formula & symmetry & case & method & remark & ω$_{max}$(Γ) [cm^-1] \\
\hline
Ag$_{2}$Ni$_{2}$TeO$_{6}$ & C2/m, no. 12 & - & r²SCAN+U & has imaginary modes; without LO-TO splitting & 628 \\
MgLaScCd & F-43m, no. 216 & -1% [100] uniaxial strain & DFT (PBEsol) & without LO-TO splitting & 216 \\
tetragonal YOF & P4/nmm, no. 129 & - & DFT (r2SCAN) & has imaginary modes; without LO-TO splitting & 556 \\
SbAl$_{3}$As$_{4}$ & P3m1, no. 156 & - & hybrid DFT (HSE06) & without LO-TO splitting & 368 \\
Rb6AlSb3 & P21/m & - & r²SCAN+rVV10 & without LO-TO splitting & 331 \\
ScAgCuSn & F-43m, no. 216 & - & DFT (PBEsol) & without LO-TO splitting & 205 \\
In$_{5}$GaAs$_{2}$Sb$_{4}$ & C2, no. 5 & ε$_{biax}$ = +1.5% in the (001) plane & PET-OMAD-S (machine-learned potential) & without LO-TO splitting & 209 \\
BaLaAgS$_{3}$ & Cmcm, no. 63 & - & r²SCAN+rVV10 & without LO-TO splitting & 275 \\
C$_{6}$H$_{8}$N$_{2}$O$_{2}$ & P2$_{1}$/c, no. 14 & under 8 GPa & r²SCAN+D3(BJ) & without LO-TO splitting & 3248 \\
CaAsP & Pm & - & DFT (r2SCAN) & without LO-TO splitting & 357 \\
hcp Al & - & +0.8% [0001] uniaxial strain & DFT (LDA) & without LO-TO splitting & 310 \\
Ba3B2Ti3O12 & P-62m & -0.8% biaxial strain in the (0001) plane & DFT (r2SCAN) & without LO-TO splitting & 1346 \\